* Y₃FeAl₃Sn₂ [P-62m, hexagonal]: DFT-r2SCAN density of states at the Fermi level 0.19 per eV per atom
* CsNiPu₂Se₄ [Cmcm, orthorhombic]: r²SCAN+rVV10 E_f -1.5 eV/atom